At the DFT-PBEsol level, a free-standing 2D crystal of INW shows a N(E) within ~0.2 eV of EF of 0.519 states/eV per atom. According to DFT-PBEsol, SiV (space group Pnma) (in the TiSi lattice) has a N(E) within ~0.2 eV of EF of 0.942 states/eV per atom. According to rev-vdW-DF2, Mg2SbSc (space group P4/mmm) has a N(E) within ~0.2 eV of EF of 0.630 states/eV per atom and a mean Fermi velocity ⟨vF⟩ of 4.992 10⁵ m/s. According to DFT-r2SCAN, Cu3Ge2Ir4 (space group P-3m1) (in the Cu3Co4Ge2 lattice) has a N(E) within ~0.2 eV of EF of 0.445 states/eV per atom. According to rev-vdW-DF2, Ga5RhZr3 (space group P-62m) has a N(E) within ~0.2 eV of EF of 0.391 states/eV per atom. According to DFT-r2SCAN, LaPtGe (space group P63/mmc) (on the lattice of LaCuGe) has a N(E) within ~0.2 eV of EF of 0.915 states/eV per atom. According to PBEsol+SOC, HfPdMn (space group I4mm) (remark: not the ground state) has a N(E) within ~0.2 eV of EF of 0.666 states/eV per atom, a largest atomic spin magnetic moment of 3.333 μ_B and a max. abs. orbital moment on a single atom of 0.026 μ_B. According to SCAN, Au4BP (space group P4/mmm) has a N(E) within ~0.2 eV of EF of 0.419 states/eV per atom. According to WC, B2 CoGa (space group Pm-3m) (ε_biax = +0.75% in the (111) plane) has a N(E) within ~0.2 eV of EF of 0.722 states/eV per atom and a mean Fermi velocity ⟨vF⟩ of 2.602 10⁵ m/s. According to DFT-PBEsol, MnSiSn5V2 (space group C2) (under biaxial strain of +3.6% in the (001) plane, other dimensions fixed) (remark: doubtful) has a N(E) within ~0.2 eV of EF of 0.628 states/eV per atom, an electron spin polarization in an energy window around EF of -26.49 %, a largest atomic spin magnetic moment of 2.927 μ_B, an E_strain of 22.91 meV atom⁻¹ and an average in-plane stress (σxx + σyy)/2 (tensile > 0) of 5.009 GPa. At the DFT-r2SCAN level, MgHf3N4 (space group Pm-3m) shows a N(E) within ~0.2 eV of EF of 0.147 states/eV per atom. According to DFT (LDA), NiRu (space group Pm-3m) has a N(E) within ~0.2 eV of EF of 1.124 states/eV per atom and a mean Fermi velocity ⟨vF⟩ of 4.231 10⁵ m/s. According to DFT (LDA), CaLa2Zn3 (space group P4/mmm) has a N(E) within ~0.2 eV of EF of 0.806 states/eV per atom. At the rev-vdW-DF2 level, NbWAu8 (space group Cmmm) shows a N(E) within ~0.2 eV of EF of 0.468 states/eV per atom. According to mBEEF, CuLa2O6Pd (space group R-3) (ε_biax = +2% in the (0001) plane) has a N(E) within ~0.2 eV of EF of 0.468 states/eV per atom, an E_strain of 7.704 meV atom⁻¹ and an average in-plane stress (σxx + σyy)/2 (tensile > 0) of 5.566 GPa. At the DFT (LDA) level, P4Te3 (space group R-3m) shows a N(E) within ~0.2 eV of EF of 0.154 states/eV per atom. At the DFT (LDA) level, AlCu6Mo (space group P4/mmm) (in the MoNi6Al lattice) shows a N(E) within ~0.2 eV of EF of 0.647 states/eV per atom. According to r²SCAN+rVV10, C54 Ge2Ti (space group Fddd) (+3% uniaxial strain parallel to [100]) has a N(E) within ~0.2 eV of EF of 0.328 states/eV per atom, an E_strain of 9.188 meV atom⁻¹ and a uniaxial stress (+ tensile, − compressive) of 6.179 GPa. At the DFT-HSE06 level, Al3AsBi4In2 (space group R3m) shows a N(E) within ~0.2 eV of EF of 0.036 states/eV per atom. At the DFT-HSE06 level, GeLaZn (space group P4/nmm) shows a N(E) within ~0.2 eV of EF of 0.798 states/eV per atom, a C11 of 55.23 GPa, a C12 of 43.74 GPa, a C13 of 43.73 GPa, a C33 of 96.95 GPa and a C44 of 26.60 GPa. According to rev-vdW-DF2, Ta2SnSe4 (space group Imm2) has a N(E) within ~0.2 eV of EF of 0.388 states/eV per atom. At the HSE12s level, a film, in (10-10) orientation, of Ca2InPd4Sn (≈8-Å-thick layer) shows a N(E) within ~0.2 eV of EF of 0.405 states/eV per atom. At the SG4 level, Ni5AgSe (space group P4/mmm) (on the lattice of Pd5AgSe) shows a N(E) within ~0.2 eV of EF of 1.620 states/eV per atom. At the DFT-PBEsol level, Ni3Rh2 (space group Immm) (ε_biax = -0.75% in the (001) plane) shows a N(E) within ~0.2 eV of EF of 1.910 states/eV per atom, an electron spin polarization in an energy window around EF of -1.22 %, an E_strain of 1.821 meV atom⁻¹ and an average in-plane stress (σxx + σyy)/2 (tensile > 0) of -3.069 GPa. According to DFT (LDA), Al2IrY (space group Cmcm) has a N(E) within ~0.2 eV of EF of 0.633 states/eV per atom. According to r²SCAN-L, CaGePd3 (space group Imma) has a N(E) within ~0.2 eV of EF of 0.429 states/eV per atom. According to DFT-HSE06, BaInSr (space group F-43m) has a N(E) within ~0.2 eV of EF of 1.352 states/eV per atom, a mean Fermi velocity ⟨vF⟩ of 2.017 10⁵ m/s, a Voigt–Reuss–Hill shear modulus of 7.14 GPa, a Hill Young's modulus EH of 18.86 GPa, a C11 of 32.86 GPa and a C12 of 9.80 GPa. According to DFT-PBEsol, LaY4 (space group I4/m) has a N(E) within ~0.2 eV of EF of 1.579 states/eV per atom, a Voigt–Reuss–Hill shear modulus of 22.30 GPa, a Hill Young's modulus EH of 56.21 GPa, a C11 of 62.30 GPa, a C12 of 24.22 GPa and a C13 of 30.37 GPa. At the GAM level, AgCu4Ir3 (space group Cm) (ε_biax = -0.5% in the (001) plane) shows a N(E) within ~0.2 eV of EF of 1.085 states/eV per atom. According to DFT-PBEsol, a (110) slab of GaRhRuZr (space group F-43m) (d_slab = 4.4 Å) has a N(E) within ~0.2 eV of EF of 0.664 states/eV per atom. At the HSEsol level, CsCl-type InRh (+1.5% uniaxial strain parallel to [111]) shows a N(E) within ~0.2 eV of EF of 0.354 states/eV per atom and a mean Fermi velocity ⟨vF⟩ of 7.545 10⁵ m/s. According to DFT-HSE06, Rh2TaZn (space group I4/mmm) has a N(E) within ~0.2 eV of EF of 0.241 states/eV per atom, a mean Fermi velocity ⟨vF⟩ of 7.931 10⁵ m/s, a Voigt–Reuss–Hill shear modulus of 98.34 GPa, a Hill Young's modulus EH of 259.6 GPa, a C11 of 315.0 GPa and a C12 of 187.2 GPa.